First-principles data

HSE predicts that Co at an interstitial site in a-Al0.5N0.5 (site average) (remark: this method missed its lab check in oxides; a learned potential made the glass) has a vertical (Franck–Condon) 0 → +1 transition level above the VBM of 1.71 eV and a vertical charge transition level below the CBM, charge 0 to +1 of 1.83 eV.

r²SCAN predicts that the random-alloy phase of LaPd0.75Ni0.25Ge2 (space group Cmcm) has a formation energy per atom of -0.87 eV atom⁻¹.